Task: estimate the r2SCAN+rVV10 result for palladium difluoride (PdF2) [No. 14].
Answer: valence-band hole effective mass at an angle of 8° to the reciprocal axis a* 2.0 m₀, mh at 8° to [001] 2.9 m₀ and hole effective mass along the b axis 8.1 m₀

Q: What does r2SCAN+rVV10 give for melt-quenched amorphous Si0.69Mg0.31O0.46N0.82 (remark: a learned potential made the glass)?
A: The harmonic lattice specific heat CV at 500 K is 0.993 J/g·K and the harmonic lattice specific heat CV at 600 K is 1.06 J/g·K.

Q: What does DFT (PBEsol) give for CsTlBr2 [No. 166]?
A: The lowest zone-center optical phonon frequency (negative if imaginary) is 34.72 cm^-1, the average high-frequency dielectric constant is 3.573, the n_avg (long-wavelength limit, mean over directions) is 1.890 and the ne − no is -0.071.

Task: estimate the r2SCAN meta-GGA result for Ni3Cu2 [R-3m].
Answer: elastic stiffness C11 340 GPa, elastic stiffness C12 134 GPa, elastic stiffness C13 112 GPa, elastic stiffness C33 353 GPa, elastic stiffness C44 70.4 GPa and elastic stiffness C14 -36.7 GPa

Task: estimate the r2SCAN+rVV10 result for C5H16CdCl2O9P2 [P-1].
Answer: elastic stiffness C45 0.0 GPa, elastic stiffness C46 0.4 GPa and elastic stiffness C56 -0.7 GPa

Task: estimate the r2SCAN with HSE06 band edges result for an interstitial Ta atom in 4H-carborundum [No. 186].
Answer: 0–0 transition energy for hole capture starting from charge state +1 1.75 eV, reorganization energy for hole capture by the q = +1 defect 0.33 eV, mean phonon energy ħω for hole capture at q = +1 90 meV, lower-bound Huang-Rhys factor for capture of a hole by the defect with charge +1 3.6, classical barrier for nonradiative hole capture in charge state +1 1.56 eV and luminescence band maximum for radiative capture of a hole by the defect with charge +1 1.43 eV

Q: What does dielectric-dependent PBE0 give for a-Pr0.7Ga0.3O1.5/GaN (remark: a learned potential made the glass; 4f levels left out)?
A: The calculated energy gap of the insulator is 5.153 eV.

Task: estimate the r2SCAN meta-GGA result for CaPt2GaGe [No. 129].
Answer: intensity reflection coefficient at 450 nm 54 %, intensity reflection coefficient at 550 nm 67 %, intensity reflection coefficient at 633 nm 71 % and intensity reflection coefficient at 650 nm 71 %

Q: What does r2SCAN meta-GGA give for Ca2MgAl3 [No. 166]?
A: The elastic stiffness C11 is 104 GPa, the elastic stiffness C12 is 28.8 GPa, the elastic stiffness C13 is 19.5 GPa, the elastic stiffness C33 is 118 GPa, the elastic stiffness C44 is 38.6 GPa and the elastic stiffness C14 is 2.0 GPa.

Task: estimate the r2SCAN meta-GGA result for VNi5Zn2 [No. 139].
Answer: net magnetization 0.00 μB/atom

Task: estimate the r2SCAN meta-GGA result for YOsRhSi2 [No. 119].
Answer: calculated band gap in the presence of spin-orbit coupling 0.00 eV

Q: What does DFT (PBEsol) give for TaRhNi [No. 194] (remark: without LO-TO splitting)?
A: The highest Γ-point phonon frequency is 274 cm^-1.

Task: estimate the r2SCAN+U shifted to the HSE06 gap result for Ca2Fe22O33 [No. 1].
Answer: refractive index at 589 nm for light polarized at 44° to b 2.36, refractive index at 589 nm for light polarized at 57° to b 2.40 and index of refraction at 589 nm along a principal axis tilted 33° from a 2.44

Q: What does r2SCAN meta-GGA give for Ba3Au4 [Immm] (remark: metallic, and in good metals electrons carry most of the heat)?
A: The ratio of bulk modulus to shear modulus is 2.39, the longitudinal speed of sound is 2.56 km s⁻¹, the shear sound velocity is 1.33 km s⁻¹, the average sound speed v_avg is 1.49 km s⁻¹, the Debye temperature is 140 K and the κ_min is 0.29 W m⁻¹ K⁻¹.

Q: What does r2SCAN meta-GGA give for kurgantaite (SrCaB5O9Cl·H2O)?
A: The electric field gradient Vzz at Sr is 10.3 ×10²¹ V/m², the asymmetry parameter of the electric field gradient at Sr is 0.64, the modulus of the strontium nuclear quadrupole coupling e²Qq/h is 75.8 MHz, the highest Sr NQR frequency is 12.2 MHz, the electric field gradient Vzz at Ca is -1.58 ×10²¹ V/m² and the asymmetry parameter of the electric field gradient at Ca is 0.56.

Q: What does r2SCAN+rVV10 give for a (001)-oriented Cu2ZnSiTeSe3 surface [No. 8]?
A: The surface energy σ is 0.52 J/m².